Calculated properties

Pt4NiAl2Co3 (space group Amm2, #38) by r²SCAN -> N(E) within ~0.2 eV of EF 0.439 states/eV per atom, near-EF spin polarization -39.46 %, highest spin moment of any atom 2.044 μ_B
SrCuZnGe2 (space group I-4m2, #119) by vdW-DF-C09 -> N(E) within ~0.2 eV of EF 0.218 states/eV per atom, Hill shear modulus 49.71 GPa, VRH Young's modulus 121.7 GPa, elastic stiffness constant C11 148.1 GPa, elastic stiffness constant C12 28.85 GPa, elastic stiffness constant C13 43.42 GPa
ScNi2Pb (space group Fm-3m, #225) by r²SCAN+rVV10 -> N(E) within ~0.2 eV of EF 0.581 states/eV per atom, average electron speed at the Fermi level 4.209 10⁵ m/s
La2NiAlO6 (space group R-3, #148) by TASK -> N(E) within ~0.2 eV of EF 0.304 states/eV per atom, near-EF spin polarization 100 %, highest spin moment of any atom 0.956 μ_B
CoNiSi(110) surface (space group Pnma, #62), 7.3 Å film by r²SCAN -> N(E) within ~0.2 eV of EF 0.496 states/eV per atom, near-EF spin polarization -15.57 %, highest spin moment of any atom 1.543 μ_B
PdAu6Sn (space group I4/mmm, #139) by GGA-PBEsol -> N(E) within ~0.2 eV of EF 0.263 states/eV per atom, Hill shear modulus 32.93 GPa, VRH Young's modulus 92.44 GPa, elastic stiffness constant C11 187.5 GPa, elastic stiffness constant C12 151.1 GPa, elastic stiffness constant C13 143.8 GPa
ZrIrAl (space group P63/mmc, #194) by WC -> N(E) within ~0.2 eV of EF 0.447 states/eV per atom
CrB-type YGe by r²SCAN -> N(E) within ~0.2 eV of EF 0.456 states/eV per atom, average electron speed at the Fermi level 4.974 10⁵ m/s, Hill shear modulus 58.15 GPa, VRH Young's modulus 141.9 GPa, Poisson's ratio νH in the Hill approximation 0.220, longitudinal sound speed in the polycrystalline material 5.239 km/s
BaPd2Sn2(100) surface (space group P4/nmm, #129), 9.5 Å film by HSE -> N(E) within ~0.2 eV of EF 0.470 states/eV per atom
PtTe5 (space group Cmmm), at 1.5 GPa by optB88-vdW -> N(E) within ~0.2 eV of EF 0.353 states/eV per atom
ScZrGa4 (space group F-43m, #216) by r²SCAN -> N(E) within ~0.2 eV of EF 0.398 states/eV per atom, Drude plasma energy ħω_p averaged over directions 2.492 eV, direction-averaged resistivity scaling figure of merit (ρ0λ) 27.02 10⁻¹⁶ Ω m²
LaAu4Pb3 (space group P4/mmm) by GGA-PBEsol (remark: doubtful) -> N(E) within ~0.2 eV of EF 0.352 states/eV per atom
Pb2ZrNbO6 (space group R3m, #160) by SOGGA -> N(E) within ~0.2 eV of EF 0.388 states/eV per atom
Pt5Li (space group P4/mmm, #123), on the lattice of Pt5Cu by r²SCAN -> N(E) within ~0.2 eV of EF 1.269 states/eV per atom, Hill shear modulus 55.80 GPa, VRH Young's modulus 146.7 GPa, elastic stiffness constant C11 313.2 GPa, elastic stiffness constant C12 101.5 GPa, elastic stiffness constant C13 109.1 GPa
Ta2NbWC2 (space group P3m1) by r²SCAN -> N(E) within ~0.2 eV of EF 0.310 states/eV per atom, Drude plasma energy ħω_p averaged over directions 4.704 eV, Drude plasma frequency for light polarized in the basal plane 4.539 eV, unscreened plasma frequency along c 5.018 eV, direction-averaged resistivity scaling figure of merit (ρ0λ) 14.55 10⁻¹⁶ Ω m², ρλ figure of merit for basal-plane transport 15.05 10⁻¹⁶ Ω m²
GaAuBi2 (space group R3m) by vdW-DF -> N(E) within ~0.2 eV of EF 0.630 states/eV per atom, average electron speed at the Fermi level 4.933 10⁵ m/s, Hill shear modulus 3.95 GPa, VRH Young's modulus 11.39 GPa, elastic stiffness constant C11 38.70 GPa, elastic stiffness constant C12 27.49 GPa
CaHgGe (space group P63/mmc, #194) by SCAN -> N(E) within ~0.2 eV of EF 0.142 states/eV per atom
AgAuO2 (space group Cmcm, #63) by vdW-DF2 -> N(E) within ~0.2 eV of EF 0.134 states/eV per atom
YPd2Al (space group P63/mmc, #194) by GGA-PBEsol -> N(E) within ~0.2 eV of EF 0.560 states/eV per atom
Ta8In (space group I4/mmm, #139) by r²SCAN -> N(E) within ~0.2 eV of EF 0.955 states/eV per atom
Ti3S2Te4 (space group P3m1, #156) by rev-vdW-DF2 -> N(E) within ~0.2 eV of EF 0.486 states/eV per atom
Ru3Ni2Al5 (space group P2/m, #10), +1.5% biaxial strain in the (001) plane by LAK -> N(E) within ~0.2 eV of EF 0.223 states/eV per atom
PtSbTe (space group Pmn21, #31) by BLYP -> N(E) within ~0.2 eV of EF 0.534 states/eV per atom
ThSi2-type YSi2 (space group I41/amd), +3.6% biaxial strain in the (001) plane by GGA-PBEsol -> N(E) within ~0.2 eV of EF 0.478 states/eV per atom, mean in-plane stress σ∥ (positive = tensile) 1.646 GPa